DFT results

r2SCAN gives PrCdGa intermetallic [P6̄2m, No. 189] a wavelength of the reflectance dip of 720 nm and a dip reflectance of 54 %.